DFT-r2SCAN predicts that Ga11ZnFe4 (space group No. 10) has an energy above the convex hull of 22 meV/atom, a cohesive energy Ec of 3.29 eV atom⁻¹ and a density of 7.00 g/cm3.
r²SCAN+rVV10 gives C16H16ClNO3S (space group No. 4) an energy above the convex hull of 238 meV/atom, a cohesive energy Ec of 4.87 eV atom⁻¹ and a density of 1.48 g/cm3.
DFT-r2SCAN predicts that Ta2CuO6 (space group No. 2) has an energy above the convex hull of 62 meV/atom, a cohesive energy Ec of 6.61 eV atom⁻¹, a density of 7.75 g/cm3 and an E_form (SOC) of -2.510 eV atom⁻¹.
DFT-r2SCAN predicts that Co2NiRb2S4 (space group No. 69) has an energy above the convex hull of 38 meV/atom, a cohesive energy Ec of 3.86 eV atom⁻¹ and a density of 3.95 g/cm3.
r²SCAN+U predicts that PuAgLi2Cl6 (space group No. 146) has an energy above the convex hull of 34 meV/atom and a density of 4.12 g/cm3.
r²SCAN+U gives UGaKCl6 (space group No. 163) an energy above the convex hull of 118 meV/atom and a density of 3.06 g/cm3.
DFT-r2SCAN predicts that Sr2MgAg (space group Amm2) has an energy above the convex hull of 53 meV/atom, a cohesive energy Ec of 2.18 eV atom⁻¹ and a density of 3.59 g/cm3.
r²SCAN+rVV10 gives C11H17F3N2O2 (space group No. 2) an energy above the convex hull of 231 meV/atom, a cohesive energy Ec of 4.49 eV atom⁻¹ and a density of 1.44 g/cm3.
r²SCAN+U+rVV10 gives VMn2Cl6 (space group No. 12) an energy above the convex hull of 0.0 meV/atom and a density of 3.07 g/cm3.
r²SCAN+rVV10 predicts that ordered Mg0.5Hg0.5Se (space group No. 31) has an energy above the convex hull of 35 meV/atom, a cohesive energy Ec of 2.82 eV atom⁻¹, a density of 5.79 g/cm3 and an E_form (SOC) of -0.834 eV atom⁻¹.
r²SCAN+rVV10 gives KP7 (space group No. 57) an energy above the convex hull of 13 meV/atom, a cohesive energy Ec of 3.44 eV atom⁻¹ and a density of 2.24 g/cm3.
DFT-r2SCAN predicts that Cr2S3 (space group No. 2) has an energy above the convex hull of 16 meV/atom, a cohesive energy Ec of 4.20 eV atom⁻¹ and a density of 3.90 g/cm3. As measured, Cr2S3 (phase not stated) has a cohesive energy of 4.05 eV per atom (heats of formation). As measured, Cr2S3 (rhombohedral, R-3) has a density of 3.77 g/cm³.
r²SCAN+rVV10 predicts that PaAgCsTe3 (space group No. 11) has an energy above the convex hull of 3 meV/atom, a cohesive energy Ec of 4.04 eV atom⁻¹, a density of 6.25 g/cm3 and an E_form (SOC) of -0.983 eV atom⁻¹.
r²SCAN+rVV10 predicts that Ra2IBrF2 (space group No. 99) has an energy above the convex hull of 11 meV/atom, a cohesive energy Ec of 4.62 eV atom⁻¹, a density of 6.65 g/cm3 and an E_form (SOC) of -3.269 eV atom⁻¹.
r²SCAN+rVV10 predicts that PrLaK2S4 (space group No. 10) (remark: 4f levels left out) has an energy above the convex hull of 0.0 meV/atom and a density of 3.57 g/cm3.
r²SCAN+rVV10 gives ScKCs2Br6 (space group No. 225) an energy above the convex hull of 14 meV/atom, a cohesive energy Ec of 3.60 eV atom⁻¹ and a density of 3.75 g/cm3.